Calculated properties

RbNaTeO3 (space group P63) was studied in PBE, where its atomic volume equals 19.7 A^3/atom.
orthorhombic RbPt4Sb2 (space group Cmmm, orthorhombic) was studied in r2SCAN+rVV10, where its calculated energy band gap equals 0.00 eV.